orthorhombic Bi3NbO7 [C2221, No. 20], (010)-plane biaxial strain: +2.4% | CHGNet 0.3.0+D3(BJ) (machine-learned potential) | E_strained − E_unstrained: 7.103 meV atom⁻¹ | mean biaxial stress (tension positive): 3.202 GPa